| Crystal | Space group | Case | Method | Result |
|---|---|---|---|---|
| K3B2As3 | Cmcm | - | HSE06 | calculated band gap 1.55 eV |
| Hg2CdZnS4 | I-42m | - | r2SCAN+rVV10 | formation energy -0.54 eV/atom |
| B₁₀Ni₁₉Y₃ | C2/m | - | r2SCAN | electrons per atom (filled shells, Y 4d) 2.2; band centre from the Fermi level (filled shells, Y 4d) -3.47 eV; electrons per atom (filled shells, Ni 3d) 8.8; band centre from the Fermi level (filled shells, Ni 3d) -2.44 eV; electrons per atom (filled shells, B 2p) 2.8; band centre from the Fermi level (filled shells, B 2p) -4.62 eV |
| InIrMgTi | P4mm | - | r2SCAN | wavelength (dip in reflectance) 580 nm; reflectance (dip in reflectance) 52 % |
| Ag2AlF5 | Immm | electrons | r2SCAN + spin-orbit coupling | Seebeck coefficient at 300 K (doping 1e+18 per cm³) -424 μV/K; Seebeck coefficient at 300 K (doping 1e+19 per cm³) -231 μV/K; Seebeck coefficient at 300 K (doping 1e+20 per cm³) -79 μV/K |
| Au₂GaZr₃ | P4/mmm | - | PBEsol | volume 18.6 Å³/atom |
| Cu₂GaZr₂ | P4/mbm | - | r2SCAN | shear modulus 49.5 GPa; Young's modulus 132 GPa; Poisson ratio 0.33; density 7.46 g/cm³; hydrostatic bulk modulus 130 GPa; universal anisotropy index 1.5 |
| Eu2VMoO6 | P-1 | - | r2SCAN+U | largest spin moment within a sphere 6.39 μB |